Task: estimate the PET-OMat-S (machine-learned potential) result for Ca$_{4}$PtPd (C2/m, monoclinic).
Answer: cell volume (12 atoms) 391.5 Å³

Task: estimate the HSE result for Ni$_{2}$Cu$_{2}$Al (I4/mmm, tetragonal) (remark: doubtful: it relaxed to a cell whose proportions differ from the given one's by over 8%).
Answer: cell volume 115.6 Å³ and number of atoms in the cell 10

Task: estimate the r2SCAN+U result for Mn$_{3}$FeO$_{4}$ (P222, orthorhombic).
Answer: cell volume (Z = 1) 103.8 Å³ and volume per atom 12.97 Å³

Q: What does r²SCAN give for Ba$_{2}$GaNbO$_{6}$ (Fm-3m, cubic)?
A: The cell volume (40 atoms) is 525.2 Å³.

Q: What does r²SCAN give for CaPb$_{2}$RuO$_{6}$ (R-3, rhombohedral)?
A: The cell volume (hexagonal axes) is 413.4 Å³, the number of formula units Z is 3 and the volume per atom is 13.78 Å³.

Task: estimate the TM result for MgHgSe$_{2}$ (I-42d, tetragonal).
Answer: cell volume 439.4 Å³ and number of atoms in the cell 16

Task: estimate the r2SCAN+rVV10 result for KYTe$_{2}$ (R-3m, rhombohedral).
Answer: cell volume (hexagonal axes) 419.4 Å³ and number of atoms in the cell 12

Q: What does GGA-PBEsol give for ScGa3O6 (P-3m1)?
A: The cell volume is 106.2 Å³ and the number of formula units Z is 1.

Task: estimate the MACE-MPA-0+D3(BJ) (machine-learned potential) result for Ca$_{2}$LaInSe$_{2}$S$_{2}$ (P2/m, monoclinic).
Answer: cell volume (8 atoms) 208.5 Å³ and volume per atom 26.07 Å³

Task: estimate the r²SCAN result for Rb$_{2}$AgO$_{2}$ (Immm, orthorhombic).
Answer: cell volume 190.3 Å³ and number of atoms in the cell 10

Q: What does rev-vdW-DF2 give for SrRh$_{3}$Ga$_{2}$ (P6/mmm, hexagonal)?
A: The cell volume is 107.5 Å³ and the number of atoms in the cell is 6.

Task: estimate the HSE06+D3 result for Ni2TiIn (Fm-3m).
Answer: cell volume 212.2 Å³, number of formula units Z 4 and volume per atom 13.26 Å³

Task: estimate the GGA-PBEsol result for BeZn$_{3}$SeTe$_{3}$ (Amm2, orthorhombic).
Answer: cell volume 399.3 Å³ and number of formula units Z 2

Q: What does PBE+D3(BJ) give for PbSnAs$_{2}$ (R3m, rhombohedral)?
A: The cell volume (hexagonal axes, Z = 3) is 405.0 Å³ and the volume per atom is 33.75 Å³.

Task: estimate the r²SCAN result for cubic InN.
Answer: cell volume 125.3 Å³ and number of formula units Z 4

Q: What does r2SCAN+U+rVV10 give for Cu$_{2}$O (C2/m, monoclinic)?
A: The cell volume is 300.2 Å³, the number of formula units Z is 8 and the volume per atom is 12.51 Å³.

Task: estimate the r2SCAN+SOC result for LaPdMgGa$_{2}$ (F222, orthorhombic).
Answer: cell volume (20 atoms) 416.1 Å³ and volume per atom 20.80 Å³

Task: estimate the r2SCAN+rVV10 result for K$_{3}$Li$_{3}$P$_{2}$ (R-3m, rhombohedral).
Answer: cell volume (hexagonal axes) 628.1 Å³, number of formula units Z 3 and volume per atom 26.17 Å³

Task: estimate the MACE-MPA-0 (machine-learned potential) result for KMoIn$_{2}$F$_{6}$ (Fm-3m, cubic).
Answer: cell volume (Z = 4) 796.7 Å³ and volume per atom 19.92 Å³

Task: estimate the r²SCAN result for ZrNbCu$_{2}$GeSi (I4mm, tetragonal).
Answer: cell volume (12 atoms) 181.0 Å³

Q: What does DFT-LDA give for Hf$_{2}$SiN (P6$_{3}$/mmc, hexagonal)?
A: The cell volume (Z = 2) is 113.7 Å³.

Q: What does r²SCAN give for Ba2Ga3Ge (Pmm2)?
A: The cell volume is 169.9 Å³, the number of formula units Z is 1 and the volume per atom is 28.31 Å³.

Q: What does GGA-PBEsol give for GaAl$_{2}$N$_{2}$As (Cm, monoclinic)?
A: The cell volume (24 atoms) is 337.0 Å³ and the volume per atom is 14.04 Å³.

Q: What does r2SCAN+rVV10 give for CeCoGe$_{3}$ (Fmm2, orthorhombic)?
A: The cell volume (Z = 4) is 352.3 Å³.

Task: estimate the GGA-PBE result for Ta$_{4}$IrB$_{4}$ (C2/m, monoclinic).
Answer: cell volume (36 atoms) 422.3 Å³ and volume per atom 11.73 Å³

Q: What does r2SCAN+U give for Ba$_{2}$Ti$_{5}$O$_{9}$ (Pmm2, orthorhombic)?
A: The cell volume is 198.9 Å³, the number of formula units Z is 1 and the volume per atom is 12.43 Å³.

Task: estimate the GGA-PBEsol result for Cu$_{3}$VS$_{2}$Se$_{2}$ (Cmm2, orthorhombic).
Answer: cell volume 317.9 Å³, number of formula units Z 2 and volume per atom 19.87 Å³

Q: What does GGA-PBEsol give for CuPt-ordered Ga$_{2}$PAs?
A: The cell volume (hexagonal axes) is 256.4 Å³ and the number of formula units Z is 3.

Q: What does r²SCAN give for YCo$_{3}$B$_{2}$ (P6/mmm, hexagonal)?
A: The cell volume (Z = 1) is 64.26 Å³.

Task: estimate the GGA-PBEsol result for LiCo$_{6}$Bi$_{4}$ (P-6m2, hexagonal) (remark: doubtful).
Answer: cell volume 188.0 Å³ and number of formula units Z 1

Task: estimate the r²SCAN result for CaTl2Sn (P4/mmm).
Answer: cell volume 111.0 Å³, number of atoms in the cell 4 and volume per atom 27.74 Å³

Task: estimate the r2SCANh result for Li$_{3}$Ag$_{2}$Al$_{5}$S$_{10}$ (Pc, monoclinic).
Answer: cell volume 1633 Å³ and number of formula units Z 4